Calculated properties

According to r²SCAN+U, orthorhombic Ca3Mn2O7 in Cmc21, #36 (temp. 300 K) has a lattice thermal conductivity κL of an individual 100 nm crystallite along the a axis of 2.8 W/mK, a grain-interior phonon thermal conductivity parallel to b at 100 nm grain size of 3.5 W/mK and a c-axis lattice thermal conductivity of a single 100 nm grain of 3.7 W/mK.